- orthorhombic FeY (Cmcm): r²SCAN Y-4d N(E$_{F}$) per eV per Y atom 0.57, Fe-3d N(E$_{F}$) per eV per Fe atom 0.72
- SrRhPdSi2 (I-4m2): r²SCAN Sr-4d N(E$_{F}$) per eV per Sr atom 0.43, Rh-4d N(E$_{F}$) per eV per Rh atom 0.80, Pd-4d N(E$_{F}$) per eV per Pd atom 0.43, Si-3p N(E$_{F}$) per eV per Si atom 0.47